Calculated properties

Compound & Space group & Theory & Remark & Result \\
\hline
Ni2GeSi & Pmn21 & PBEsol & - & cell volume V 99.70 Å³; number of formula units Z 2 \\
AlCu & No. 12 & PET-MAD-S 1.6 (machine-learned potential) & doubtful: it relaxed to a cell whose proportions differ from the given one's by over 8% & volume of the unit cell 104.7 Å³; number of formula units Z 4; volume per atom 13.09 Å³ \\
Sc3MgRh & C2/m & r²SCAN & - & unit cell volume (Z = 4) 420.4 Å³ \\
rock-salt ZnS & - & PBEsol & - & cell volume V 126.6 Å³; number of formula units Z 4 \\
HfRhSi$_{2}$ & No. 31 & r²SCAN+rVV10 & - & unit cell volume 118.6 Å³; number of atoms in the cell 8; volume per atom 14.83 Å³ \\
AuInO2 & P63/mmc & MACE-MPA-0 (machine-learned potential) & - & volume of the conventional unit cell (Z = 2) 124.5 Å³; volume per atom 15.56 Å³ \\
Ca$_{3}$MgRh$_{4}$N$_{4}$ & No. 121 & PBEsol & - & unit cell volume 357.7 Å³; number of atoms in the cell 24 \\
A15 V$_{3}$Pt & - & SevenNet-0 (machine-learned potential) & - & unit cell volume (Z = 2) 111.9 Å³ \\
Bi$_{12}$Hf$_{9}$Te$_{16}$ & No. 147 & r²SCAN+rVV10 & - & conventional cell volume (37 atoms) 1207 Å³ \\
CoNi & R-3m & PBEsol & - & unit-cell volume (hexagonal axes, Z = 3) 62.30 Å³ \\
LuAgSe$_{2}$ & No. 113 & r²SCAN & - & volume of the unit cell (8 atoms) 187.9 Å³; volume per atom 23.49 Å³ \\
Al$_{2}$NbVTe$_{6}$ & No. 1 & r²SCAN+rVV10 & - & unit cell volume (60 atoms) 1755 Å³; volume per atom 29.25 Å³ \\
Hf$_{3}$N$_{4}$ & No. 12 & PBEsol & - & unit-cell volume 181.1 Å³; number of atoms in the cell 14 \\
fluorite CdF$_{2}$ & - & PBEsol & - & conventional cell volume (Z = 4) 157.1 Å³ \\
cubic perovskite CaSnO3 & Pm-3m & PBEsol & - & volume of the conventional unit cell (Z = 1) 64.98 Å³ \\
LuAgTeSe & No. 10 & PET-MAD-S 1.6 (machine-learned potential) & - & unit-cell volume (8 atoms) 207.5 Å³ \\
PbSnSeTe & No. 156 & r²SCAN+rVV10 & - & volume of the unit cell 296.3 Å³; number of atoms in the cell 8 \\
ZrFeSb & No. 186 & PBEsol & - & unit-cell volume (Z = 2) 106.8 Å³; volume per atom 17.79 Å³ \\
LiKSSe$_{4}$ & No. 82 & PBEsol & - & unit cell volume 403.0 Å³; number of atoms in the cell 14; volume per atom 28.79 Å³ \\
LiBaB$_{9}$O$_{15}$ & No. 167 & HSE06+D3 & - & cell volume (hexagonal axes, Z = 6) 1766 Å³; volume per atom 11.32 Å³ \\
Fe$_{4}$Co$_{6}$MnPdNi$_{4}$ & No. 69 & r²SCAN & - & cell volume 734.5 Å³; number of atoms in the cell 64 \\
spinel CuHf$_{2}$S$_{4}$ & - & r²SCAN & - & volume of the unit cell (56 atoms) 1099 Å³; volume per atom 19.63 Å³ \\
Ge$_{2}$Si$_{5}$H$_{2}$ & No. 6 & r²SCAN+D4 & - & volume of the unit cell (72 atoms) 1624 Å³ \\
cubic antiperovskite Ni$_{3}$CuN & - & PET-OMat-S (machine-learned potential) & - & volume of the unit cell 51.92 Å³; number of formula units Z 1; volume per atom 10.38 Å³ \\
NiPtBi$_{2}$ & No. 164 & PET-OMat-S (machine-learned potential) & - & volume of the conventional unit cell (Z = 1) 86.69 Å³ \\
LaReBN & P4/nmm & r²SCAN & - & unit-cell volume (Z = 2) 114.3 Å³ \\
Hf$_{3}$ZrTi$_{2}$N$_{6}$ & No. 6 & PET-OMAD-S (machine-learned potential) & - & unit cell volume (12 atoms) 129.5 Å³ \\
C26H12S8 & P-1 & rVV10 & - & cell volume 1154 Å³; number of formula units Z 2; volume per atom 12.55 Å³ \\
TlSnF$_{3}$ & No. 63 & r²SCAN+rVV10 & - & unit-cell volume 387.8 Å³; number of formula units Z 4; volume per atom 19.39 Å³ \\
Sr$_{5}$Pd$_{2}$Bi$_{5}$ & No. 12 & r²SCAN+rVV10 & - & conventional cell volume (24 atoms) 757.7 Å³ \\
AlIn3Ga6P10 & P1 & PBEsol & - & volume of the conventional unit cell 432.1 Å³; number of atoms in the cell 20 \\
PdIr$_{3}$Ge$_{2}$ & No. 187 & r²SCAN & - & cell volume (6 atoms) 86.86 Å³ \\